Simulation summary

Within HSE06, a (01-11)-oriented WSc<sub>2</sub>Ba<sub>3</sub>O<sub>9</sub> surface (P-3m1, trigonal) (Sc<sub>2</sub>WO<sub>6</sub> termination above O, from the bulk band edges) is found to have a CBM depth below vacuum of 2.7 eV.

a (112)-oriented V<sub>2</sub>Ba<sub>3</sub>O<sub>7</sub> surface (I4/mmm, tetragonal) (BaO termination above 2 O, from the bulk band edges) was studied in r2SCAN+U, where its CBM depth below vacuum equals 3.0 eV.

The (10-11) surface of NiF3 (R-3) (ending in F over Ni, from the bulk band edges) was studied in r2SCAN+U (remark: The electron affinity lies outside the usual range, so it may be wrong), where its CBM depth below vacuum equals 8.4 eV.

a (11-1)-oriented Ba<sub>5</sub>Nb<sub>2</sub>O<sub>11</sub> surface (C2/c, monoclinic) (O termination above Ba<sub>3</sub>O<sub>4</sub>, from the bulk band edges) was studied in r2SCAN, where its CBM depth below vacuum equals 0.4 eV.

The (101) surface of SnBrCl (Pnma) (ending in 2 Br over Sn, from the bulk band edges) was studied in HSE06, where its CBM depth below vacuum equals 3.5 eV.

the (311) monoclinic O8P2SrTi surface (No. 15) (terminated by half a plane of O over half a plane of O and O, from the bulk band edges) was studied in HSE06, where its CBM depth below vacuum equals 4.5 eV.

Within HSE06, the (010) surface of Re3S4Br (P21/c) (ending in S over S and ReBr, from the bulk band edges) is found to have a CBM depth below vacuum of 4.1 eV.

The (112) face of lutetium tantalate (LuTaO<sub>4</sub>) (I4<sub>1</sub>/a, tetragonal) (O termination above 2 O, O and Lu<sub>2</sub>Ta<sub>2</sub>, from the bulk band edges) was studied in HSE06, where its CBM depth below vacuum equals 2.0 eV.

A sheet of ZrSHBr was studied in optB86b-vdW (remark: doubtful), where its CBM depth below vacuum equals 4.7 eV.

a (110)-oriented β-beryllium oxide surface (a half-occupied layer of Be<sub>2</sub>O<sub>2</sub> termination above Be, from the bulk band edges) was studied in HSE06, where its CBM depth below vacuum equals -0.8 eV. Measurements on BeO (P63mc) find a surface electron affinity of 1.5 eV.

A 2D sheet of GeBiGaTe<sub>4</sub> was studied in r2SCAN (remark: doubtful), where its CBM depth below vacuum equals 4.7 eV.

a (110)-oriented C<sub>4</sub>H<sub>8</sub>CuN<sub>4</sub>O<sub>8</sub> surface (C2/c, monoclinic) (O termination above H, from the bulk band edges) was studied in HSE06, where its CBM depth below vacuum equals 4.1 eV.